DFT results

With DFT (r2SCAN), we obtain for Gd3ONSe2 (C2/m) (at 600 K) a cubic forces at classical thermal displacements percent of harmonic of 21, a four phonon percent of heat carrying phonons scattering of 18 and a tunnelling percent of conductivity of 11.
With DFT (r2SCAN), we obtain for Ir12In2Si7 (P-6) a reflectance (450 nm) of 50 %, a reflectance (550 nm) of 49 %, a reflectance (633 nm) of 52 % and a reflectance (650 nm) of 52 %.
Calculations on intermetallic V5Mn (No. 65) with DFT (r2SCAN) yield a states at the Fermi level per eV per atom of its element (V 3d) of 0.98 and a states at the Fermi level per eV per atom of its element (Mn 3d) of 0.44.
With r2SCAN+rVV10 with HSE06 band edges, we obtain for a Te_i center in ordered Hg0.5Zn0.5Te (No. 115) (growth conditions giving the lowest defect formation energy) a formation energy with Fermi level at valence band top (charge +2) of 1.92 eV, a formation energy with Fermi level at valence band top (charge +1) of 1.51 eV and a formation energy with Fermi level at valence band top (charge 0) of 1.85 eV.
With DFT (r2SCAN), we obtain for Ca3Ga3SbSi2O14 (No. 150) a mean phonon frequency (Ca) of 187 cm-1, a mean phonon frequency (Ga) of 252 cm-1, a mean phonon frequency (Sb) of 246 cm-1, a mean phonon frequency (Si) of 588 cm-1 and a mean phonon frequency (O) of 481 cm-1.
With DFT (r2SCAN), we obtain for zirconium nickel germanide (ZrNiGe) (No. 62) (uniaxial strain ∥ [100]: +3%) a longest distance from Ni to its first shell of neighbours of 3.181 Å and a mean transverse strain of -0.737 %.
Calculations on intermetallic Ti3Nb2Sn (No. 65) with DFT (r2SCAN) yield a mean Bader basin volume (Ti) of 12.5 Å³, a mean Bader basin volume (Nb) of 21.8 Å³ and a mean Bader basin volume (Sn) of 25.9 Å³.
With r2SCAN+D3(BJ), we obtain for alpha-As2Te3 (uniaxial strain ∥ [001]: +2%) (remark: doubtful) a hole mass (harmonic mean over directions) of 0.168 m_e. Experimentally, unstrained As2Te3 (C2/m) has a hole mass of 0.5 m_e.
With r2SCAN+rVV10, we obtain for the CuAu3(110)/NiSi(001) interface a work of separation of 2.87 J/m², a shortest distance across of 2.31 Å and a contact potential of 0.150 eV.
With r2SCAN+rVV10, we obtain for La3CTe (No. 62) a net spin moment (with spin-orbit coupling) of 0.98 μB per formula unit.
Calculations on n-type conduction in B2 BaS with r2SCAN with spin–orbit coupling yield a Seebeck coefficient at 300 K (doping 1e+18 per cm³) of -473 μV/K, a Seebeck coefficient at 300 K (doping 1e+19 per cm³) of -277 μV/K, a Seebeck coefficient at 300 K (doping 1e+20 per cm³) of -108 μV/K and a Seebeck coefficient at 300 K (doping 1e+21 per cm³) of -28 μV/K.
With r2SCAN+rVV10, we obtain for Pm-3m NbIr3(100) on P63/m Si3N4(10-10) a shortest distance across of 2.10 Å and an interface dipole of -0.259 eV.